First-principles data

BiScTeO6 (P-31c)
functional: DFT (r2SCAN)
volume of the unit cell (Z = 2): 243.4 Å³
volume per atom: 13.52 Å³

Rb2TlCl3 (rubidium thallium chloride) (P-3m1, #164)
functional: r2SCAN+rVV10
volume of the unit cell (6 atoms): 171.7 Å³